Task: estimate the DFT-r2SCAN result for orthorhombic titanium(III) oxide (Immm, no. 71).
Answer: unit cell volume (Z = 2) 105.1 Å³

Q: What does DFT-PBEsol give for tetragonal Bi2Mn2Ba (I4/mmm, no. 139) (remark: not the ground state)?
A: The unit cell volume (10 atoms) is 272.3 Å³ and the volume per atom is 27.23 Å³.

Q: What does DFT-PBEsol give for orthorhombic FeSr2O3 (Immm, no. 71)?
A: The unit cell volume is 168.8 Å³ and the number of formula units Z is 2.

Q: What does DFT-r2SCAN give for tetragonal InPt12Hf3 (P4/mmm, no. 123)?
A: The unit cell volume (16 atoms) is 257.0 Å³ and the volume per atom is 16.06 Å³.

Q: What does DFT-r2SCAN give for monoclinic InGe3N5 (P21, no. 4)?
A: The unit cell volume (Z = 4) is 463.7 Å³.

Q: What does DFT-r2SCAN give for YIn3N4 (Cmmm)?
A: The unit cell volume (Z = 2) is 209.9 Å³.

Q: What does r²SCAN0 give for orthorhombic VAgK2S4 (Fddd, no. 70)?
A: The unit cell volume is 1686 Å³ and the number of formula units Z is 8.

Q: What does DFT-r2SCAN give for monoclinic Zr2Na3ClO6 (Cm, no. 8)?
A: The unit cell volume (Z = 2) is 350.9 Å³ and the volume per atom is 14.62 Å³.

Q: What does DFT-PBE give for β-gallium nitride?
A: The unit cell volume (Z = 4) is 94.14 Å³.

Task: estimate the r²SCAN+rVV10 result for Na3Nd2PaTe6 (C2/m).
Answer: unit cell volume 777.4 Å³ and number of atoms in the cell 24

Task: estimate the DFT-r2SCAN result for Sc5Sb4Se (I4/m).
Answer: unit cell volume 488.8 Å³, number of atoms in the cell 20 and volume per atom 24.44 Å³

Q: What does DFT-PBEsol give for rhombohedral bismuth (R-3m, no. 166)?
A: The unit cell volume (hexagonal axes) is 207.7 Å³ and the number of atoms in the cell is 6.

Task: estimate the DFT-r2SCAN result for orthorhombic CuPtSb (Cmce, no. 64).
Answer: unit cell volume (24 atoms) 422.4 Å³

Q: What does DFT-r2SCAN give for tetragonal TiAcKO4 (P4/nmm, no. 129)?
A: The unit cell volume (14 atoms) is 206.8 Å³ and the volume per atom is 14.77 Å³.

Task: estimate the SevenNet-0 (machine-learned potential) result for tetragonal MnNiCo2 (I4/mmm, no. 139) (remark: doubtful: it relaxed to a cell whose proportions differ from the given one's by over 8%).
Answer: unit cell volume (Z = 2) 87.93 Å³

Task: estimate the DFT-r2SCAN result for orthorhombic Co2TaTiSi2 (Amm2, no. 38).
Answer: unit cell volume (12 atoms) 155.5 Å³